Calculated properties

compound  symmetry  system  functional  remark  result
trigonal MgCdSTe  P3m1, #156  -0.5% [0001] uniaxial strain  optPBE-vdW  -  lowest zone-centre optic mode frequency (negative when imaginary) 39.37 cm⁻¹
BaAu9In2  R-3m  -  r²SCAN  -  imaginary part of the dielectric constant due to interband transitions at 3 eV 9.6; imaginary part of the dielectric constant due to interband transitions at 5 eV 4.6
monoclinic RbCr₅S₈  C2/m, #12  T/K = 300  r²SCAN  -  lattice thermal conductivity along the a axis within a single 100 nm grain 2.3 W m⁻¹ K⁻¹; b-axis κ_ph within one 100 nm crystallite 8.7 W m⁻¹ K⁻¹; κ_L along c in a single 100 nm grain 1.8 W m⁻¹ K⁻¹
Sr2EuMoO6  C2/m  -  r²SCAN  -  magnetization 0.57 T; degree of spin polarisation at the Fermi energy 100 %
hexagonal perovskite Ba₃YbRu₂O₉  -  -  r²SCAN  -  imaginary part of the dielectric constant due to interband transitions at 3 eV 2.7; imaginary part of the dielectric constant due to interband transitions at 5 eV 2.6
orthorhombic CsPbBr₂Cl  Cmcm, #63  -  r²SCAN+rVV10  -  Cs-site V_zz 4.15 ×10²¹ V/m²; quadrupole asymmetry parameter for cesium 0.10; magnitude of the Cs quadrupole coupling constant 0.344 MHz; max. NQR freq. (Cs) 0.074 MHz; Pb-site V_zz -3.13 ×10²¹ V/m²; quadrupole asymmetry parameter for lead 0.42
triclinic PbC₁₂N₄H₁₀Br₂  P-1, #2  -  r²SCAN+rVV10 shifted to the HSE06 gap  -  n(589 nm) at 37° from the a axis 1.73; n (λ = 589 nm, E at 34° to b) 1.99; refractive index n for 589 nm light polarised at 38° to the c axis 2.36
orthorhombic HfGa₂  Cmcm, #63  -  r²SCAN  without LO-TO splitting  highest Γ-point phonon frequency 229 cm⁻¹
monoclinic silver diphosphide  P2₁/c, #14  -  HSE06 with spin–orbit coupling  -  intrinsic S at 600 K 74 μV/K; intrinsic S at 900 K 86 μV/K
monoclinic NaTiVCl₆  C2/c, #15  -  HSE  -  calculated band gap 2.24 eV
rhombohedral ordered Ga₀.₄Al₀.₆N  R3m, #160  at p = 6 GPa  r²SCAN  -  lowest zone-centre optic mode frequency (negative when imaginary) 99.15 cm⁻¹; average lattice thermal conductivity at 300 K 152.7 W m⁻¹ K⁻¹; phonon thermal conductivity perpendicular to the c-axis at 300 K 185.7 W m⁻¹ K⁻¹; orientation-averaged phonon thermal conductivity at 300 K for isotopically pure material 165.2 W m⁻¹ K⁻¹
monoclinic BiInTeS₂  P2₁/m, #11  Hᵢ  r²SCAN+rVV10 with HSE06 band edges  -  ε(+1/-1) − E_v 1.40 eV; E_c − ε(+1/-1) 0.22 eV
Zr2NiGeSi  C2/m  -  r²SCAN  -  calculated band gap 0.00 eV
monoclinic KMn₂Cr₃Te₈  C2/m, #12  -  r²SCAN+rVV10  -  Fermi-level DOS including spin-orbit effects 0.36 per eV per atom
monoclinic NaSmCoWO₆  P2₁, #4  -  r²SCAN+U  -  E_form -2.53 eV atom⁻¹
monoclinic In₅Al  C2/m, #12  lattice fixed to that of In₅Sn  HSE12s  -  calculated band gap 0.00 eV